{"formula": "Ti4Sb2N", "sg": "I4/mmm", "xc": "DFT-r2SCAN", "absolute value of eQV_zz/h at the nitrogen nucleus [MHz]": 0.445, "frequency of the uppermost N NQR line [MHz]": 0.347}
{"formula": "Zr₂Ni₂Bi", "sg": "P4/mbm, No. 127", "xc": "DFT-r2SCAN", "absolute value of eQV_zz/h at the nickel nucleus [MHz]": 11.9, "frequency of the uppermost Ni NQR line [MHz]": 6.32, "principal EFG component Vzz at the Bi site [×10²¹ V/m²]": -16.0, "ηQ(Bi)": 0.00, "absolute value of eQV_zz/h at the bismuth nucleus [MHz]": 164, "frequency of the uppermost Bi NQR line [MHz]": 27.3}
{"formula": "Cs₂KAuO₂", "sg": "P4₂/mnm, No. 136", "xc": "r2SCAN+rVV10", "absolute value of eQV_zz/h at the potassium nucleus [MHz]": 12.5, "frequency of the uppermost K NQR line [MHz]": 6.31, "principal EFG component Vzz at the O site [×10²¹ V/m²]": 10.6, "ηQ(O)": 0.14, "absolute value of eQV_zz/h at the oxygen nucleus [MHz]": 6.55, "frequency of the uppermost O NQR line [MHz]": 1.96}
{"formula": "MgTiWO₆", "sg": "P-31c, No. 163", "xc": "DFT-r2SCAN", "absolute value of eQV_zz/h at the oxygen nucleus [MHz]": 1.09, "frequency of the uppermost O NQR line [MHz]": 0.297}
{"formula": "MgAu2Ga", "sg": "P63/mmc", "xc": "DFT-r2SCAN", "absolute value of eQV_zz/h at the gallium nucleus [MHz]": 51.2, "frequency of the uppermost Ga NQR line [MHz]": 25.6}
{"formula": "CsCaVS₄", "sg": "P2₁/m, No. 11", "xc": "r2SCAN+rVV10", "absolute value of eQV_zz/h at the calcium nucleus [MHz]": 2.02, "frequency of the uppermost Ca NQR line [MHz]": 0.419, "principal EFG component Vzz at the V site [×10²¹ V/m²]": -1.39, "ηQ(V)": 0.62, "absolute value of eQV_zz/h at the vanadium nucleus [MHz]": 1.75, "frequency of the uppermost V NQR line [MHz]": 0.359}
{"formula": "C₉H₁₅NO₇S", "sg": "P1, No. 1", "xc": "r2SCAN+rVV10", "absolute value of eQV_zz/h at the sulfur nucleus [MHz]": 11.0, "frequency of the uppermost S NQR line [MHz]": 5.76}
{"formula": "CaLaGaGe", "sg": "Amm2, No. 38", "xc": "DFT-r2SCAN", "absolute value of eQV_zz/h at the lanthanum nucleus [MHz]": 9.14, "frequency of the uppermost La NQR line [MHz]": 1.90, "principal EFG component Vzz at the Ga site [×10²¹ V/m²]": 5.94, "ηQ(Ga)": 0.60, "absolute value of eQV_zz/h at the gallium nucleus [MHz]": 24.6, "frequency of the uppermost Ga NQR line [MHz]": 13.0}
{"formula": "C₂₄H₂₄N₂O₂", "sg": "P-1, No. 2", "xc": "r2SCAN+rVV10", "absolute value of eQV_zz/h at the nitrogen nucleus [MHz]": 3.56, "frequency of the uppermost N NQR line [MHz]": 2.92}
{"formula": "SrLaPdAu", "sg": "Amm2, No. 38", "xc": "DFT-r2SCAN", "absolute value of eQV_zz/h at the lanthanum nucleus [MHz]": 15.1, "frequency of the uppermost La NQR line [MHz]": 3.05, "principal EFG component Vzz at the Pd site [×10²¹ V/m²]": 6.46, "ηQ(Pd)": 0.27, "absolute value of eQV_zz/h at the palladium nucleus [MHz]": 103, "frequency of the uppermost Pd NQR line [MHz]": 30.5}
{"formula": "La₂CuCdAs₂O₂", "sg": "P-4m2, No. 115", "xc": "DFT-r2SCAN", "absolute value of eQV_zz/h at the copper nucleus [MHz]": 6.48, "frequency of the uppermost Cu NQR line [MHz]": 3.24, "principal EFG component Vzz at the Cd site [×10²¹ V/m²]": -0.29, "ηQ(Cd)": 0.00, "principal EFG component Vzz at the As site [×10²¹ V/m²]": -7.38, "ηQ(As)": 0.77}
{"formula": "MgVO₃", "sg": "Pnma, No. 62", "xc": "r2SCAN+U", "absolute value of eQV_zz/h at the vanadium nucleus [MHz]": 4.06, "frequency of the uppermost V NQR line [MHz]": 0.797}
{"formula": "BaMg2RhZn", "sg": "P4/mmm", "xc": "DFT-r2SCAN", "absolute value of eQV_zz/h at the magnesium nucleus [MHz]": 16.6, "frequency of the uppermost Mg NQR line [MHz]": 4.95, "principal EFG component Vzz at the Rh site [×10²¹ V/m²]": -5.11, "ηQ(Rh)": 0.00, "principal EFG component Vzz at the Zn site [×10²¹ V/m²]": -11.4, "ηQ(Zn)": 0.00}
{"formula": "Ca(OH)I", "sg": "C2/m, No. 12", "xc": "r2SCAN+rVV10", "absolute value of eQV_zz/h at the oxygen nucleus [MHz]": 7.59, "frequency of the uppermost O NQR line [MHz]": 2.28, "principal EFG component Vzz at the H site [×10²¹ V/m²]": 4.34, "ηQ(H)": 0.01, "absolute value of eQV_zz/h at the hydrogen nucleus [MHz]": 0.300, "frequency of the uppermost H NQR line [MHz]": 0.226}
{"formula": "ScRuIn5", "sg": "P4/mmm", "xc": "DFT-r2SCAN", "absolute value of eQV_zz/h at the ruthenium nucleus [MHz]": 22.0, "frequency of the uppermost Ru NQR line [MHz]": 6.60}
{"formula": "KNaLiI₃", "sg": "P2₁/m, No. 11", "xc": "r2SCAN+rVV10", "absolute value of eQV_zz/h at the sodium nucleus [MHz]": 0.617, "frequency of the uppermost Na NQR line [MHz]": 0.312, "principal EFG component Vzz at the Li site [×10²¹ V/m²]": -0.036, "ηQ(Li)": 0.63, "absolute value of eQV_zz/h at the lithium nucleus [MHz]": 0.035, "frequency of the uppermost Li NQR line [MHz]": 0.018}
{"formula": "Sr3CaNi", "sg": "P21/m", "xc": "DFT-r2SCAN", "absolute value of eQV_zz/h at the nickel nucleus [MHz]": 10.9, "frequency of the uppermost Ni NQR line [MHz]": 5.46}
{"formula": "NiCuSn", "sg": "P42/mmc", "xc": "DFT-r2SCAN", "absolute value of eQV_zz/h at the copper nucleus [MHz]": 31.5, "frequency of the uppermost Cu NQR line [MHz]": 17.9, "principal EFG component Vzz at the Sn site [×10²¹ V/m²]": 33.9, "ηQ(Sn)": 0.31}
{"formula": "Ca₂MnRh₄P₃", "sg": "P-4m2, No. 115", "xc": "DFT-r2SCAN", "absolute value of eQV_zz/h at the manganese nucleus [MHz]": 12.3, "frequency of the uppermost Mn NQR line [MHz]": 3.68}
{"formula": "CsNaPuCl6", "sg": "P-31c", "xc": "r2SCAN+U", "absolute value of eQV_zz/h at the sodium nucleus [MHz]": 0.405, "frequency of the uppermost Na NQR line [MHz]": 0.222, "principal EFG component Vzz at the Cl site [×10²¹ V/m²]": 5.89, "ηQ(Cl)": 0.32, "absolute value of eQV_zz/h at the chlorine nucleus [MHz]": 11.6, "frequency of the uppermost Cl NQR line [MHz]": 5.92}
{"formula": "Ca₆MgAl", "sg": "I4/mmm, No. 139", "xc": "DFT-r2SCAN", "absolute value of eQV_zz/h at the aluminum nucleus [MHz]": 1.55, "frequency of the uppermost Al NQR line [MHz]": 0.464}
{"formula": "Zr3AuAl3Si2", "sg": "P-62m", "xc": "DFT-r2SCAN", "absolute value of eQV_zz/h at the aluminum nucleus [MHz]": 3.13, "frequency of the uppermost Al NQR line [MHz]": 0.909, "principal EFG component Vzz at the Si site [×10²¹ V/m²]": -2.12, "ηQ(Si)": 0.00}
{"formula": "Ca2Rh4InSn3", "sg": "P-4m2", "xc": "DFT-r2SCAN", "absolute value of eQV_zz/h at the indium nucleus [MHz]": 34.1, "frequency of the uppermost In NQR line [MHz]": 5.68}
{"formula": "Cs₃KMg₂I₈", "sg": "P-3m1, No. 164", "xc": "r2SCAN+rVV10", "absolute value of eQV_zz/h at the magnesium nucleus [MHz]": 4.79, "frequency of the uppermost Mg NQR line [MHz]": 1.44}
{"formula": "In2Zr3OF12", "sg": "R-3m", "xc": "DFT-r2SCAN", "absolute value of eQV_zz/h at the oxygen nucleus [MHz]": 0.081, "frequency of the uppermost O NQR line [MHz]": 0.024}
{"formula": "CsRb₃In₂Br₆", "sg": "C2/m, No. 12", "xc": "r2SCAN+rVV10", "absolute value of eQV_zz/h at the indium nucleus [MHz]": 11.2, "frequency of the uppermost In NQR line [MHz]": 1.82}
{"formula": "Bi₆ZnO₈(SO₄)₂", "sg": "C2, No. 5", "xc": "DFT-r2SCAN", "absolute value of eQV_zz/h at the sulfur nucleus [MHz]": 3.25, "frequency of the uppermost S NQR line [MHz]": 1.76}
{"formula": "apatite-type NaSr₃Y(PO₄)₃F", "sg": "P-3, No. 147", "xc": "DFT-r2SCAN", "absolute value of eQV_zz/h at the strontium nucleus [MHz]": 37.2, "frequency of the uppermost Sr NQR line [MHz]": 6.12, "principal EFG component Vzz at the Y site [×10²¹ V/m²]": -3.35, "ηQ(Y)": 0.00, "principal EFG component Vzz at the P site [×10²¹ V/m²]": 0.99, "ηQ(P)": 0.75}
{"formula": "Sr₂PdGe", "sg": "R3m, No. 160", "xc": "r2SCAN+rVV10", "absolute value of eQV_zz/h at the germanium nucleus [MHz]": 12.9, "frequency of the uppermost Ge NQR line [MHz]": 2.16}
{"formula": "CaLaPuN₃", "sg": "P2₁/m, No. 11", "xc": "DFT-r2SCAN", "absolute value of eQV_zz/h at the lanthanum nucleus [MHz]": 39.8, "frequency of the uppermost La NQR line [MHz]": 8.45}
{"formula": "orthorhombic Mo₂NiB₂", "xc": "DFT-r2SCAN", "absolute value of eQV_zz/h at the nickel nucleus [MHz]": 11.3, "frequency of the uppermost Ni NQR line [MHz]": 6.03, "principal EFG component Vzz at the B site [×10²¹ V/m²]": 0.46, "ηQ(B)": 0.52, "absolute value of eQV_zz/h at the boron nucleus [MHz]": 0.456, "frequency of the uppermost B NQR line [MHz]": 0.238}
{"formula": "Li₂CoW₂O₈", "sg": "P-1, No. 2", "xc": "r2SCAN+U", "absolute value of eQV_zz/h at the cobalt nucleus [MHz]": 99.3, "frequency of the uppermost Co NQR line [MHz]": 21.3, "principal EFG component Vzz at the W site [×10²¹ V/m²]": 23.4, "ηQ(W)": 0.51}